Task: estimate the HISS result for tetragonal Hf2Cu2PbSiAs2 (P-4m2).
Answer: cell volume V 137.8 Å³ and number of formula units Z 1

Q: What does GGA-PBEsol give for orthorhombic Ta5NbC3N3 (Amm2)?
A: The unit cell volume is 277.8 Å³ and the number of atoms in the cell is 24.